DFT results

## Y5Zn4Al (space group P4/mmm)
r²SCAN results
E_hull: 2 meV atom⁻¹
cohesive energy per atom: 3.41 eV per atom
density of states at the Fermi energy: 0.78 per eV per atom
Sommerfeld constant without mass enhancement: 18.3 mJ/(mol K²)
mass density: 5.33 g cm⁻³

## MgTiCo4 (space group F-43m)
r²SCAN results
E_hull: 26 meV atom⁻¹
cohesive energy per atom: 4.33 eV per atom
density of states at the Fermi energy: 1.14 per eV per atom
Sommerfeld constant without mass enhancement: 16.20 mJ/(mol K²)
mass density: 6.68 g cm⁻³

## Pt2Si3 (space group Pnma)
r²SCAN results
E_hull: 14 meV atom⁻¹
cohesive energy per atom: 5.61 eV per atom
density of states at the Fermi energy: 0.19 per eV per atom
Sommerfeld constant without mass enhancement: 2.30 mJ/(mol K²)
mass density: 9.83 g cm⁻³
ΔEf with SOC: -0.524 eV per atom

## BaAu2In (space group P63/mmc)
r²SCAN results
E_hull: 80 meV atom⁻¹
cohesive energy per atom: 3.46 eV per atom
density of states at the Fermi energy: 0.51 per eV per atom
Sommerfeld constant without mass enhancement: 4.84 mJ/(mol K²)
mass density: 9.65 g cm⁻³
ΔEf with SOC: -0.637 eV per atom